compound	symmetry	case	theory	result
Ba2TiNbO6	Fm-3m, No. 225	(100) surface, top layer Ba2O2, then TiNbO4 and, on the other side, top layer TiNbO4, then Ba2O2	r²SCAN	mean specific surface energy 1.21 J/m^2; mean tensile surface stress τ (in-plane average) 2.4 N/m
MnFeCo2	P4/mmm, No. 123	(101) surface, top layer Co, then Mn and, on the other side, top layer Fe, then Co	r²SCAN	mean specific surface energy 2.62 J/m^2; mean tensile surface stress τ (in-plane average) 1.1 N/m
MnTa4S8	P63/mmc, No. 194	(0001) surface, top layer Mn, then 4 S and, on the other side, top layer 4 S, then 4 Ta	r²SCAN	mean specific surface energy 0.52 J/m^2; mean tensile surface stress τ (in-plane average) 0.0 N/m
MgZr2Ag	P4mm, No. 99	(101) surface, top layer a half layer of Zr, then Ag and, on the other side, top layer a half layer of Zr, then Zr and Mg	r²SCAN	mean specific surface energy 1.57 J/m^2; mean tensile surface stress τ (in-plane average) 1.7 N/m
EuRh2P2	I4/mmm, No. 139	(001) surface, top layer Eu, then P and, on the other side, top layer P, then 2 Rh	r²SCAN	mean specific surface energy 0.97 J/m^2; mean tensile surface stress τ (in-plane average) 1.8 N/m
Mn3Nb(PO4)4	P1	(01-1) surface, ending in half a plane of O over P and O and, on the other side, ending in half a plane of O over Mn	r2SCAN+U	mean specific surface energy 0.69 J/m^2; empty surface state depth below EC 0.56 eV; mean tensile surface stress τ (in-plane average) -0.6 N/m
Sr2MgPt4Sn3	P-4m2, No. 115	(001) surface, top layer a half layer of Sr, then Sn and, on the other side, top layer a half layer of Sr, then Pt	r²SCAN	mean specific surface energy 0.98 J/m^2; mean tensile surface stress τ (in-plane average) 0.3 N/m
YMn4Al8	I4/mmm, No. 139	(110) surface, top layer 2 Al, then 2 Al and 2 Mn and, on the other side, top layer YMn2, then 2 Al	r²SCAN	mean specific surface energy 1.74 J/m^2; mean tensile surface stress τ (in-plane average) 0.5 N/m